Computed values

1. KTl₃U₂S₆ in C2/m: r²SCAN+rVV10 number of 5f electrons per uranium atom in filled states 2.9, centre of gravity of the occupied U 5f states with respect to the top of the valence band -1.01 eV, number of 3p electrons per sulfur atom in filled states 4.5, centre of gravity of the occupied S 3p states with respect to the top of the valence band -2.94 eV
2. Y₆NiSb₂ in P6̄2m: r²SCAN+rVV10 number of 5p electrons per antimony atom in filled states 3.8, DOS-weighted average of E − EF over occupied Sb 5p states -3.19 eV
3. Na₃Ca₂RuO₆ in C2/m: DFT (r2SCAN) number of 4d electrons per ruthenium atom in filled states 5.6, centre of gravity of the occupied Ru 4d states with respect to the top of the valence band -3.89 eV, number of 2p electrons per oxygen atom in filled states 5.2, centre of gravity of the occupied O 2p states with respect to the top of the valence band -2.17 eV
4. Mg₂TaN₃ in Cmc2₁: DFT (r2SCAN) number of 5d electrons per tantalum atom in filled states 2.8, centre of gravity of the occupied Ta 5d states with respect to the top of the valence band -2.85 eV, number of 2p electrons per nitrogen atom in filled states 4.6, centre of gravity of the occupied N 2p states with respect to the top of the valence band -1.83 eV
5. Fr₃PaTe₈ in I4̄2m: r²SCAN+rVV10 number of 6d electrons per protactinium atom in filled states 3.0, number of 5f electrons per protactinium atom in filled states 1.7, centre of gravity of the occupied Pa 5f states with respect to the top of the valence band -1.20 eV, number of 5s electrons per tellurium atom in filled states 1.8, centre of gravity of the occupied Te 5s states with respect to the top of the valence band -10.71 eV, number of 5p electrons per tellurium atom in filled states 4.3
6. Cu₃Ti₈S₁₆ in C2/m: DFT (r2SCAN) number of 3d electrons per copper atom in filled states 9.6, DOS-weighted average of E − EF over occupied Cu 3d states -2.75 eV, number of 3d electrons per titanium atom in filled states 2.7, DOS-weighted average of E − EF over occupied Ti 3d states -3.57 eV, number of 3p electrons per sulfur atom in filled states 4.6, DOS-weighted average of E − EF over occupied S 3p states -3.99 eV
7. CaLaY₂Bi₄ in P2/m: r²SCAN+rVV10 number of 6p electrons per bismuth atom in filled states 4.0, DOS-weighted average of E − EF over occupied Bi 6p states -1.43 eV
8. CsCl-type ZrOs: DFT (r2SCAN) number of 4d electrons per zirconium atom in filled states 3.0, DOS-weighted average of E − EF over occupied Zr 4d states -3.20 eV, number of 5d electrons per osmium atom in filled states 7.0, DOS-weighted average of E − EF over occupied Os 5d states -2.93 eV
9. C₁₇H₁₁NdO₁₁ in P1̄: r²SCAN+rVV10 number of 5d electrons per neodymium atom in filled states 1.1, centre of gravity of the occupied Nd 5d states with respect to the top of the valence band -4.15 eV, number of 1s electrons per hydrogen atom in filled states 0.6, centre of gravity of the occupied H 1s states with respect to the top of the valence band -6.03 eV, number of 2p electrons per carbon atom in filled states 2.5, centre of gravity of the occupied C 2p states with respect to the top of the valence band -5.13 eV
10. BaSr₃Pt in Cmc2₁: r²SCAN+rVV10 number of 5p electrons per barium atom in filled states 6.0, DOS-weighted average of E − EF over occupied Ba 5p states -14.55 eV, number of 5d electrons per platinum atom in filled states 9.6, DOS-weighted average of E − EF over occupied Pt 5d states -3.17 eV
11. Ba2AuBi2 in C2/m: r²SCAN+rVV10 number of 6p electrons per bismuth atom in filled states 4.4, DOS-weighted average of E − EF over occupied Bi 6p states -2.10 eV
12. Ag₆Zn₅Sn in P2/m: DFT (r2SCAN) number of 4d electrons per silver atom in filled states 9.8, DOS-weighted average of E − EF over occupied Ag 4d states -5.43 eV, number of 3d electrons per zinc atom in filled states 10, DOS-weighted average of E − EF over occupied Zn 3d states -7.89 eV, number of 5s electrons per tin atom in filled states 1.7, DOS-weighted average of E − EF over occupied Sn 5s states -7.80 eV